Simulation summary

KLaHfPbO6 (F-43m) | PBEsol | cell volume V (Z = 4): 571.4 Å³ | volume per atom: 14.28 Å³
MnFeNi2 (No. 12) | MEAM (force field) (remark: not the ground state) | unit cell volume: 92.48 Å³ | number of atoms in the cell: 8 | volume per atom: 11.56 Å³
Zr5O8 (R-3m) | PBEsol | unit cell volume (hexagonal axes): 511.8 Å³ | number of atoms in the cell: 39
Zn4WO7 (No. 216) | PET-MAD-S 1.6 (machine-learned potential) | unit cell volume: 620.7 Å³ | number of formula units Z: 4 | volume per atom: 12.93 Å³